Computed values

| formula | symmetry | theory | theoretical smallest direct band-gap energy E$_g$,dir [eV] |
|---|---|---|---|
| Ga(OH)F$_2$ | #5 | hybrid DFT (HSE06) | 6.12 |
| NaBaH$_3$ | #167 | DFT (r2SCAN) | 3.40 |